Computed values

Task: estimate the r2SCAN result for Sb₂SiS₆ (No. 43).
Answer: magnetic moment per formula unit 0.00 μB

Task: estimate the PBE result for NiPd (P-6m2).
Answer: magnetic moment per formula unit 1.05 μB

Q: What does vdW-DF-cx give for FeOCl-type ZrNI?
A: The magnetic moment per formula unit is 0.00 μB.

Task: estimate the r2SCAN result for Ba₃Ti₂O₆ (barium titanium oxide) (No. 139).
Answer: magnetic moment per formula unit 0.00 μB

Q: What does r2SCAN give for Y3Mn4Fe4ScO16 (P1)?
A: The magnetic moment per formula unit is 0.00 μB.

Q: What does r2SCAN give for the Cu-Au-Al compound Cu₅Au₄Al (No. 2)?
A: The magnetic moment per formula unit is 0.00 μB.

Q: What does r2SCAN+U give for FeNi₂SbO₆ (No. 146)?
A: The magnetic moment per formula unit is 0.00 μB.

Task: estimate the r2SCAN result for the Y-Ga compound YGa (No. 63).
Answer: magnetic moment per formula unit 0.3 μB